DFT results

We ran HSE12s+SOC on LaPd₄Pt (space group Cmmm) and found that its mean density of states in a window of roughly ±0.2 eV centred on E_F is 0.485 states/eV per atom.